{"compound": "hexagonal HfZr3", "space_group": "No. 194", "method": "DFT (r2SCAN)", "E_hull [meV atom⁻¹]": 34, "cohesive energy (E_coh) [eV atom⁻¹]": 5.85, "density of states at the Fermi level [per eV per atom]": 0.70, "unrenormalized Sommerfeld coefficient γ_0 [mJ/(mol K²)]": 6.60, "volumetric mass density [g/cm^3]": 8.08, "formation enthalpy with spin-orbit coupling [eV atom⁻¹]": 0.009}